{"compound": "Na3GdI3Br3", "space_group": "R3, No. 146", "method": "r2SCAN+rVV10 shifted to the HSE06 gap", "direct-transition absorption onset at α = 1 × 10⁴ cm⁻¹ [eV]": 4.49, "theoretical offset of the absorption onset above the band gap [eV]": 0.27, "direct-transition absorption onset at α = 10 × 10⁴ cm⁻¹ [eV]": 5.59, "α at 589 nm (direct transitions only) [per μm]": 0.00, "ideal solar cell efficiency η (thickness L = 0.5 μm, direct absorption) [%]": 0.0}